Computed values

r2SCAN+rVV10 predicts that amorphous TiO2-Ta2O5 (molar ratio 71:29) (remark: a learned potential made the glass) has a minimum thermal conductivity κ_min at room temperature from the Cahill model of 0.93 W/m-K, a Cahill–Pohl κ_min in the high-temperature limit of 1.0 W/m-K, a longitudinal sound speed c_L of 4.83 km s⁻¹ and a transverse sound velocity v_t of 2.61 km s⁻¹.